| Compound | Symmetry | System | Method | Remark | Result |
|---|---|---|---|---|---|
| cubic Sr3BiN | Pm-3m, #221 | Bi-site vacancy, in the growth environment that most promotes this defect | r2SCAN+rVV10 with HSE06 band edges | further charges may be stable | formation energy with Fermi level at valence band top (charge +2) -0.10 eV; formation energy with Fermi level at valence band top (charge +1) 0.07 eV; formation energy with Fermi level at valence band top (charge 0) 0.99 eV |
| ZrP2O7 | Pnnm | Sc on Zr's site, in the growth that favours it most | r2SCAN with HSE06 band edges | further charges may be stable; The perfect crystal gains by a distortion that a defect or a carrier set off in another calculation, so it is probably unstable at 0 K, and these numbers are for the undistorted form | formation energy with Fermi level at valence band top (charge 0) 1.53 eV; formation energy with Fermi level at valence band top (charge -1) 3.24 eV |
| normal spinel MgAl2O4 | - | H interstitial, in the growth environment that most promotes this defect | r2SCAN with HSE06 band edges | - | formation energy with Fermi level at valence band top (charge +1) -1.35 eV; formation energy with Fermi level at valence band top (charge 0) 4.01 eV; formation energy with Fermi level at valence band top (charge -1) 8.79 eV |
| rhombohedral SbI3 | R-3 | Te on I's site, in equilibrium with the phases into which the crystal would decompose | r2SCAN+rVV10 with HSE06 band edges | further charges may be stable | formation energy with Fermi level at valence band top (charge +3) 0.24 eV; formation energy with Fermi level at valence band top (charge +2) 0.68 eV; formation energy with Fermi level at valence band top (charge +1) 0.72 eV; formation energy with Fermi level at valence band top (charge 0) 0.83 eV; formation energy with Fermi level at valence band top (charge -1) 1.56 eV |
| Cu2ZnSnS4 | I-4 | Al on Zn's site, in the growth that favours it most | r2SCAN with HSE06 band edges | further charges may be stable | formation energy with Fermi level at valence band top (charge +1) -0.24 eV; formation energy with Fermi level at valence band top (charge 0) 1.05 eV |
| SrCa(CO3)2 | Pmc21 | Ca on Sr's site, in the growth that favours it most | r2SCAN with HSE06 band edges | further charges may be stable | formation energy with Fermi level at valence band top (charge 0) 0.15 eV |
| triclinic RbZn2(HPO4)(PO4) | P-1, #2 | Cl replacing O, Wyckoff position 2i (0.46, 0.73, 0.98), at the chemical potential limit that most favours the defect | r2SCAN with HSE06 band edges | - | formation energy with Fermi level at valence band top (charge +1) -0.98 eV; formation energy with Fermi level at valence band top (charge 0) 2.99 eV; formation energy with Fermi level at valence band top (charge -1) 6.33 eV |
| Ba4Ga2O7 | P21/c | interstitial Ga, in the growth that favours it most | r2SCAN with HSE06 band edges | - | formation energy with Fermi level at valence band top (charge +3) -5.79 eV; formation energy with Fermi level at valence band top (charge 0) 3.78 eV; formation energy with Fermi level at valence band top (charge -1) 7.25 eV; formation energy with Fermi level at valence band top (charge -2) 11.25 eV |
| trigonal MoSeS | P-3m1, #164 | F replacing S, in the growth environment that most promotes this defect | r2SCAN+rVV10 with HSE06 band edges | - | formation energy with Fermi level at valence band top (charge +1) 0.91 eV; formation energy with Fermi level at valence band top (charge 0) 1.43 eV; formation energy with Fermi level at valence band top (charge -1) 2.74 eV |
| stannite Cu2CdSnSe4 | - | Cd-site vacancy, in the growth environment that most promotes this defect | r2SCAN with HSE06 band edges | further charges may be stable | formation energy with Fermi level at valence band top (charge 0) 1.67 eV; formation energy with Fermi level at valence band top (charge -1) 1.71 eV; formation energy with Fermi level at valence band top (charge -2) 1.85 eV |
| cinnabar-type HgSe | - | In replacing Hg, in the growth environment that most promotes this defect | r2SCAN+rVV10 with HSE06 band edges | further charges may be stable | formation energy with Fermi level at valence band top (charge +1) -0.65 eV; formation energy with Fermi level at valence band top (charge 0) 0.76 eV |
| SrMgGe | Pnma | Sr vacancy, in the growth that favours it most | r2SCAN with HSE06 band edges | - | formation energy with Fermi level at valence band top (charge 0) 1.50 eV; formation energy with Fermi level at valence band top (charge -1) 1.51 eV; formation energy with Fermi level at valence band top (charge -2) 1.54 eV |